First-principles data

formula & space group & method & mean imaginary dielectric constant ε₂ due to interband transitions at wavelengths of 800 to 2500 nm \\
\hline
rhombohedral Au3Zn4 & R-3m & r²SCAN & 50 \\
monoclinic Mg8RhBi2 & C2/m & r²SCAN & 26 \\
monoclinic YTa6C3S6 & C2/m & r²SCAN & 11 \\
tetragonal SrAu2Bi2 & I4/mmm & r2SCAN+rVV10 & 16 \\
ZrNi2P2 & P-3m1 & r²SCAN & 21 \\
Hf2RuAu3 & P4mm & r²SCAN & 22 \\
Zr3Tc2Au & P4/mmm & r²SCAN & 25 \\
tetragonal V2CoGa & P4/mmm & r²SCAN & 40 \\
tetragonal Ba2Ga3Al4Sn & P-4m2 & r²SCAN & 25 \\
rhombohedral Ti2CTe & R3m & r²SCAN & 35 \\
tetragonal LaIrSi3 & I4mm & r²SCAN & 27 \\
cubic Li2AuGe & F-43m & r²SCAN & 10 \\
tetragonal ordered Ag2Te0.5Se2.5 & I4/m & r²SCAN & 26 \\
tetragonal La5GaTe4 & I4/m & r2SCAN+rVV10 & 12 \\
Y4BiSb2Se & P2/m & r2SCAN+rVV10 & 3.1 \\
CsCo2P2 & I4/mmm & r²SCAN & 7.5 \\